First-principles data

We ran r²SCAN on orthorhombic Sc7Hf (#71) and found that its states at Fermi level with spin-orbit coupling is 1.13 per eV per atom and its cohesive energy with spin-orbit coupling is 4.18 eV/atom.

When CrPt2Cu (P4/mmm) is calculated with r²SCAN, the states at Fermi level with spin-orbit coupling is 0.48 per eV per atom and the cohesive energy with spin-orbit coupling is 4.72 eV/atom.

When orthorhombic Cs5PtAu2 (#55) is calculated with r²SCAN, the states at Fermi level with spin-orbit coupling is 0.62 per eV per atom.

When orthorhombic Cu6AuGa2 (#71) is calculated with r²SCAN, the states at Fermi level with spin-orbit coupling is 0.29 per eV per atom.

We ran r²SCAN on tetragonal Mg2PtAu (#123) and found that its states at Fermi level with spin-orbit coupling is 0.27 per eV per atom.

We ran r2SCAN+rVV10 on monoclinic Sn3SbSe6 (#11) and found that its states at Fermi level with spin-orbit coupling is 0.27 per eV per atom.

When tetragonal Pt2CuZn5 (#139) is calculated with r²SCAN, the states at Fermi level with spin-orbit coupling is 0.32 per eV per atom and the cohesive energy with spin-orbit coupling is 2.99 eV/atom.

When YPt2Zn4 (P42/mnm) is calculated with r²SCAN, the states at Fermi level with spin-orbit coupling is 0.34 per eV per atom and the cohesive energy with spin-orbit coupling is 3.60 eV/atom.

When orthorhombic La2Au3Al4Si2 (#65) is calculated with r²SCAN, the states at Fermi level with spin-orbit coupling is 0.34 per eV per atom.

When orthorhombic La5Si2Sb2 (#64) is calculated with r2SCAN+rVV10, the states at Fermi level with spin-orbit coupling is 0.66 per eV per atom.

We ran r²SCAN on Gd5Pt3 (P63/mcm) and found that its states at Fermi level with spin-orbit coupling is 0.82 per eV per atom.

We ran r²SCAN on tetragonal Ti4CoAu (#123) and found that its states at Fermi level with spin-orbit coupling is 0.55 per eV per atom.

When orthorhombic HfPtZn (#63) is calculated with r²SCAN, the states at Fermi level with spin-orbit coupling is 0.38 per eV per atom and the cohesive energy with spin-orbit coupling is 5.12 eV/atom.

We ran r²SCAN on triclinic Ti2TaNb3 (#2) and found that its states at Fermi level with spin-orbit coupling is 1.42 per eV per atom and its cohesive energy with spin-orbit coupling is 5.94 eV/atom.

We ran r²SCAN on tetragonal La2TiPd4Sb3 (#115) and found that its states at Fermi level with spin-orbit coupling is 0.42 per eV per atom.

When rhombohedral Sc2Pd4ZnSn (#166) is calculated with r²SCAN, the states at Fermi level with spin-orbit coupling is 0.34 per eV per atom.